Compound, Symmetry, Functional, Result
CsRb4I5, "Immm, orthorhombic", r2SCAN+rVV10, "Cs 5p orbital occupancy per atom 6.0; cesium 5p band centre (filled states only, valence band top at zero) -6.77 eV; Rb 4p orbital occupancy per atom 6.0; rubidium 4p band centre (filled states only, valence band top at zero) -9.41 eV; I 5p orbital occupancy per atom 5.8; iodine 5p band centre (filled states only, valence band top at zero) -0.43 eV"
BaDy2CoO5, "Immm, orthorhombic", r2SCAN+U, "Ba 5p orbital occupancy per atom 5.9; barium 5p band centre (filled states only, valence band top at zero) -12.29 eV; Dy 5d orbital occupancy per atom 1.3; dysprosium 5d band centre (filled states only, valence band top at zero) -3.38 eV; Co 3d orbital occupancy per atom 7.2; cobalt 3d band centre (filled states only, valence band top at zero) -2.88 eV"
VCo5Ga2, I4/mmm, r²SCAN, Ga 4p orbital occupancy per atom 2.6; mean energy of the filled gallium 4p states measured from the Fermi level -4.44 eV
Ba2Mg3AlSn4, "P-4m2, tetragonal", r²SCAN, Sn 5p orbital occupancy per atom 3.8; mean energy of the filled tin 5p states measured from the Fermi level -2.36 eV
K5AgI4, "I4/mmm, tetragonal", r2SCAN+rVV10, "K 3p orbital occupancy per atom 6.0; potassium 3p band centre (filled states only, valence band top at zero) -14.10 eV; Ag 4d orbital occupancy per atom 10; silver 4d band centre (filled states only, valence band top at zero) -2.93 eV; I 5p orbital occupancy per atom 5.7; iodine 5p band centre (filled states only, valence band top at zero) -2.45 eV"
CrTaSe4, "P2/m, monoclinic", r2SCAN+rVV10, Cr 3d orbital occupancy per atom 4.8; mean energy of the filled chromium 3d states measured from the Fermi level -2.32 eV; Ta 5d orbital occupancy per atom 3.6; Se 4p orbital occupancy per atom 4.4; mean energy of the filled selenium 4p states measured from the Fermi level -3.07 eV
NaGdTeS, "R3m, rhombohedral", r2SCAN+rVV10, "Gd 5d orbital occupancy per atom 1.8; Gd 4f orbital occupancy per atom 7.1; gadolinium 4f band centre (filled states only, valence band top at zero) -4.98 eV; Te 5s orbital occupancy per atom 1.7; tellurium 5s band centre (filled states only, valence band top at zero) -10.14 eV; Te 5p orbital occupancy per atom 4.8"
ScNi4Ga, "F-43m, cubic", r²SCAN, Ga 4p orbital occupancy per atom 2.5; mean energy of the filled gallium 4p states measured from the Fermi level -3.95 eV